[r²SCAN] Y₄NiS₃ (Pm3̄m, No. 221): density = 4.95 g/cm³, energy above competing phases = 88 meV/atom, cohesive energy = 5.48 eV/atom, states at Fermi level = 0.77 per eV per atom